compound; symmetry; theory; result
NaMgFeF6; P-31c; r²SCAN+U; "volume of the unit cell 206.8 Å³; number of atoms in the cell 18"
TiTaO4; P-4m2; RPBE; unit cell volume (Z = 1) 65.38 Å³
AlBN3Sc; P3m1; PET-OMAD-S (machine-learned potential); volume of the unit cell (Z = 1) 60.76 Å³
PbZrO3; Amm2; SevenNet-0 (machine-learned potential); "volume of the conventional unit cell 152.3 Å³; number of atoms in the cell 10"
In3NiPd2; P-3m1; GGA-PBEsol; "volume of the unit cell 98.78 Å³; number of atoms in the cell 6"
CuLaSb2; P4/nmm; GGA-PBEsol; "volume of the unit cell 192.1 Å³; number of formula units Z 2"
NbZn; P4/nmm; r²SCAN; "unit cell volume 66.68 Å³; number of formula units Z 2"
Rh4Co; I4/m; SevenNet-0 (machine-learned potential); "conventional cell volume 136.4 Å³; number of formula units Z 2"
Ag4Se5Sn3; R-3m; GGA-PBE; "volume of the unit cell (hexagonal axes) 898.9 Å³; number of formula units Z 3"
cuprite Cu2O; -; rigid-ion Morse (force field); "volume of the conventional unit cell (6 atoms) 77.87 Å³; volume per atom 12.98 Å³"
BaLa4Si3O13; P-3; r²SCAN; "unit cell volume 608.2 Å³; number of formula units Z 2"
Ba3LaV2Mo2O12; Pn-3m; r²SCAN; "cell volume (Z = 2) 510.4 Å³; volume per atom 12.76 Å³"
KO3Ta; Pm-3m; r²SCAN; unit cell volume (Z = 1) 63.80 Å³
MgFeSn2O6; P1; r²SCAN+U; "unit cell volume 115.1 Å³; number of atoms in the cell 10"
Ge3N8Si3; Pm; GGA-PBEsol; "unit-cell volume 161.3 Å³; number of formula units Z 1; volume per atom 11.52 Å³"
CoPtNi2Si5; Imm2; r²SCAN; volume of the unit cell (Z = 2) 239.2 Å³
TaRhPt; Imm2; r²SCAN; cell volume (Z = 2) 92.64 Å³
InLaP2Pd5; P4/mmm; r²SCAN; "volume of the conventional unit cell (Z = 1) 151.5 Å³; volume per atom 16.83 Å³"
Fe3LaSi2; P6/mmm; SevenNet-l3i5 (machine-learned potential); "unit cell volume (Z = 1) 88.19 Å³; volume per atom 14.70 Å³"
beta-O2Te; -; HSE06+D3; "cell volume V 359.8 Å³; number of atoms in the cell 24"
YLu2Sc3Pd6; Immm; GGA-PBEsol; unit cell volume (24 atoms) 448.8 Å³
MgGa; Cmcm; r²SCAN; unit cell volume (8 atoms) 158.2 Å³
FeHS2; Cmcm; PET-OMat-S (machine-learned potential); "conventional cell volume 224.5 Å³; number of atoms in the cell 16; volume per atom 14.03 Å³"
Mo2S3; P21/m; PBE+U; unit cell volume (10 atoms) 210.4 Å³